Q: What does r²SCAN+rVV10 shifted to the HSE06 gap give for AuAgRb<sub>4</sub>As<sub>2</sub> (C2/m, #12)?
A: The refractive index at 589 nm for light polarized along b is 2.64, the RI at 589 nm (vibration direction 32° from a) is 3.28 and the 589 nm refractive index for polarization 33° off the c-axis is 3.61.

Q: What does r²SCAN+rVV10 shifted to the HSE06 gap give for kingite (Al<sub>3</sub>(PO<sub>4</sub>)<sub>2</sub>F<sub>3</sub>·7H<sub>2</sub>O)?
A: The RI at 589 nm (vibration direction 35° from a) is 1.51, the 589 nm refractive index for polarization 42° off the c-axis is 1.51 and the refractive index at 589 nm in a direction 13° from the b axis is 1.52.

Q: What does r²SCAN shifted to the HSE06 gap give for AlCdCe<sub>3</sub>S<sub>7</sub> (P6<sub>3</sub>, #173)?
A: The refractive index at 589 nm (E ⊥ c) is 2.35 and the refractive index along the c axis at 589 nm is 2.34.

Q: What does r²SCAN shifted to the HSE06 gap give for PuMgCa<sub>2</sub>O<sub>6</sub> (P2<sub>1</sub>/c, #14)?
A: The 589 nm refractive index for polarization 20° off the c-axis is 2.07, the refractive index at 589 nm for light polarized along b is 2.12 and the RI at 589 nm (vibration direction 55° from a) is 2.13.

Task: estimate the r²SCAN shifted to the HSE06 gap result for WN<sub>2</sub> (P6<sub>4</sub>22, #181).
Answer: refractive index at 589 nm (E ⊥ c) 3.76 and refractive index along the c axis at 589 nm 4.01

Q: What does r²SCAN shifted to the HSE06 gap give for ordered MgGeAs<sub>1.5</sub>P<sub>0.5</sub> (C2, #5)?
A: The refractive index at 589 nm for light polarized along b is 3.68, the 589 nm refractive index for polarization 10° off the c-axis is 3.70 and the RI at 589 nm (vibration direction 18° from a) is 3.83.

Task: estimate the r²SCAN shifted to the HSE06 gap result for RhHgLiF<sub>6</sub> (P-31c, #163).
Answer: refractive index at 589 nm (E ⊥ c) 1.77 and refractive index along the c axis at 589 nm 1.79

Q: What does r²SCAN+U shifted to the HSE06 gap give for Mn<sub>2</sub>LiGeO<sub>6</sub> (P1, #1)?
A: The RI (λ = 589 nm, close to the ac-plane normal) is 2.36, the 589 nm refractive index for polarization 19° off the c-axis is 2.52 and the RI at 589 nm (vibration direction 19° from a) is 2.58.

Task: estimate the r²SCAN shifted to the HSE06 gap result for CuNbO3F (P-1).
Answer: refractive index at 589 nm in a direction 38° from the b axis 1.88, RI at 589 nm (vibration direction 42° from a) 2.01 and 589 nm refractive index for polarization 5° off the c-axis 2.15

Q: What does r²SCAN shifted to the HSE06 gap give for CeNbO4Cl (C2/m)?
A: The refractive index at 589 nm for light polarized along b is 2.16, the 589 nm index of refraction with vibration direction nearly normal to (001) is 2.28 and the RI at 589 nm (vibration direction 9° from a) is 2.37.

Q: What does r²SCAN+rVV10 shifted to the HSE06 gap give for C<sub>12</sub>H<sub>9</sub>NO<sub>4</sub>S<sub>2</sub> (P-1, #2)?
A: The 589 nm refractive index for polarization 46° off the c-axis is 1.71, the RI at 589 nm (vibration direction 45° from a) is 1.90 and the refractive index at 589 nm in a direction 7° from the b axis is 1.94.

Q: What does r²SCAN shifted to the HSE06 gap give for Np<sub>3</sub>HgK<sub>2</sub>O<sub>12</sub> (C2/m, #12)?
A: The RI at 589 nm (vibration direction 15° from a) is 2.03, the refractive index at 589 nm for light polarized along b is 2.16 and the 589 nm refractive index for polarization 43° off the c-axis is 2.19.

Q: What does r²SCAN shifted to the HSE06 gap give for Hf<sub>2</sub>ON<sub>2</sub> (P2/c, #13)?
A: The RI at 589 nm (vibration direction 39° from a) is 2.56, the refractive index at 589 nm for light polarized along b is 2.75 and the 589 nm refractive index for polarization 44° off the c-axis is 2.75.

Q: What does r²SCAN+U shifted to the HSE06 gap give for MnZn<sub>2</sub>CaF<sub>8</sub> (I-4, #82)?
A: The refractive index at 589 nm (E ⊥ c) is 1.52 and the refractive index along the c axis at 589 nm is 1.51.

Task: estimate the r²SCAN shifted to the HSE06 gap + spin-orbit coupling result for BiTl<sub>2</sub>P<sub>2</sub>S<sub>7</sub> (C2/c, #15).
Answer: 589 nm refractive index for polarization 49° off the c-axis 2.85, refractive index at 589 nm for light polarized along b 3.03 and RI at 589 nm (vibration direction 18° from a) 3.18

Task: estimate the r²SCAN+rVV10 shifted to the HSE06 gap result for AuRbBr<sub>2</sub>Cl (C2/m, #12).
Answer: refractive index at 589 nm for light polarized along b 1.20, refractive index along the c axis at 589 nm 1.52 and index of refraction for 589 nm light polarized perpendicular to the bc-plane 2.07